Simulation summary

Calculations on amorphous Ge20Sb9Te41.9S29.1 with a learned potential yield a mass density (ρ) of 4.530 g/cm^3, an atomic number density ρ0 of 30.908 atoms/nm³ and a mean coordination number ⟨r⟩ of 2.607.
Calculations on AlCrO3 [C2/c] with r2SCAN+U yield a calculated density of 3.89 g/cm^3 and an energy relative to competing phases of 95 meV atom⁻¹.
Calculations on YPd3S4 [Pm-3n] with r2SCAN+rVV10 yield a calculated density of 6.07 g/cm^3, an energy relative to competing phases of 3 meV atom⁻¹, a cohesive energy Ec of 4.80 eV/atom and an electronic DOS g(EF) of 0.43 per eV per atom.
In experiments on BiSBr (Pnma), the density is 6.83 g/cm³ (298 K, X-ray). With r2SCAN+D3(BJ), we obtain for hexagonal BiSBr [P6_3mc, no. 186] a calculated density of 5.944 g/cm^3, a mean nearest-neighbor separation of 2.832 Å, an a-axis length of 4.055 Å, a c lattice constant of 12.59 Å and an average nearest-neighbor distance at the 3-coordinate S site of 2.725 Å.
With r2SCAN+rVV10, we obtain for amorphous Ge17Sn14Se69 (remark: a learned potential made the glass) a mass density (ρ) of 4.521 g/cm^3, an E of 16.987 GPa, a mean coordination of 2.617, an average bond length d_avg of 2.459 Å and a per-atom formation energy of -0.222 eV/atom.
With r2SCAN+rVV10, we obtain for Mg2Ga2PN5 [Pc] a calculated density of 4.35 g/cm^3, an energy relative to competing phases of 9 meV atom⁻¹ and a cohesive energy Ec of 4.70 eV/atom.
With r2SCAN+rVV10, we obtain for trigonal CoGaNbS5 [P-3m1, no. 164] a calculated density of 4.38 g/cm^3, a cohesive energy Ec of 4.61 eV/atom and an electronic DOS g(EF) of 0.302 per eV per atom.
With r2SCAN+rVV10, we obtain for a-Ta2O5-GeO2-HfO2 (molar ratio 41.8:29.8:28.4) (remark: a learned potential made the glass) a mass density (ρ) of 7.010 g/cm^3, an E of 85.043 GPa, an average cation CN of 5.451, an average bond length d_avg of 1.954 Å and a per-atom formation energy of -2.884 eV/atom.
With r2SCAN+rVV10, we obtain for Tl2LaP2S7 [C2/m] a calculated density of 4.59 g/cm^3, an energy relative to competing phases of -1 meV atom⁻¹ and a cohesive energy Ec of 4.06 eV/atom.
Experimentally, ZrNi3 (P63/mmc) has a density of 8.3 g/cm³. With r²SCAN, we obtain for Ni3Sn-type ZrNi3 a calculated density of 8.65 g/cm^3, an energy relative to competing phases of -32 meV atom⁻¹, a cohesive energy Ec of 5.35 eV/atom and an electronic DOS g(EF) of 0.33 per eV per atom.
With r²SCAN, we obtain for monoclinic SrCa(O2)2 [C2/m, no. 12] a calculated density of 4.09 g/cm^3, an energy relative to competing phases of 53 meV atom⁻¹ and a cohesive energy Ec of 4.62 eV/atom.
With r²SCAN, we obtain for orthorhombic RhB [Pnma, no. 62] a calculated density of 9.76 g/cm^3, a cohesive energy Ec of 6.15 eV/atom and an electronic DOS g(EF) of 0.101 per eV per atom.
Calculations on tetragonal PtV2O6 [P4_2/mnm, no. 136] with r²SCAN yield a calculated density of 7.14 g/cm^3 and a cohesive energy Ec of 5.54 eV/atom.
With r2SCAN+rVV10, we obtain for orthorhombic BaZnSbTe4 [Pnnm, no. 58] a calculated density of 5.31 g/cm^3, an energy relative to competing phases of 61 meV atom⁻¹ and a cohesive energy Ec of 3.15 eV/atom.
With r2SCAN+rVV10, we obtain for hexagonal Ti2SiC [P6_3/mmc, no. 194] a calculated density of 4.41 g/cm^3, an energy relative to competing phases of 34 meV atom⁻¹, a cohesive energy Ec of 6.48 eV/atom and an electronic DOS g(EF) of 0.38 per eV per atom.
Calculations on alpha-HC(NH2)2SnI3 [Amm2, no. 38] with r²SCAN yield a calculated density of 3.51 g/cm^3.
Calculations on orthorhombic Sr2La2O5 [Cmce, no. 64] with r2SCAN+rVV10 yield a calculated density of 6.24 g/cm^3, an energy relative to competing phases of 52 meV atom⁻¹ and a cohesive energy Ec of 6.33 eV/atom.
With r²SCAN, we obtain for orthorhombic NbV2C [Cmcm, no. 63] a calculated density of 7.23 g/cm^3, an energy relative to competing phases of 26 meV atom⁻¹ and an electronic DOS g(EF) of 0.43 per eV per atom.
With r²SCAN, we obtain for cubic Ba4Zr3TeO12 [Im-3m, no. 229] a calculated density of 6.25 g/cm^3, an energy relative to competing phases of 77 meV atom⁻¹ and a cohesive energy Ec of 6.22 eV/atom.
Calculations on hexagonal YNiIn [P-62m, no. 189] with r²SCAN yield a calculated density of 7.26 g/cm^3, an energy relative to competing phases of 3 meV atom⁻¹, a cohesive energy Ec of 4.27 eV/atom and an electronic DOS g(EF) of 0.88 per eV per atom.
Calculations on trigonal Sc8MoB12O3 [P-3m1, no. 164] with r²SCAN yield a calculated density of 4.35 g/cm^3, a cohesive energy Ec of 6.48 eV/atom and an electronic DOS g(EF) of 0.31 per eV per atom.
Calculations on tetragonal Fe7Ni3 [P4/mmm, no. 123] with r²SCAN yield a calculated density of 8.21 g/cm^3, an energy relative to competing phases of 36 meV atom⁻¹, a cohesive energy Ec of 4.70 eV/atom and an electronic DOS g(EF) of 0.71 per eV per atom.
With r²SCAN, we obtain for Co61Ga15Zr13Hf11 amorphous alloy (remark: a learned potential made the glass) a mass density (ρ) of 9.292 g/cm^3 and a per-atom formation energy of -0.153 eV/atom.
Calculations on TiNb2S4 [Pmma] with r2SCAN+rVV10 yield a calculated density of 4.93 g/cm^3, an energy relative to competing phases of 5 meV atom⁻¹ and a cohesive energy Ec of 5.86 eV/atom.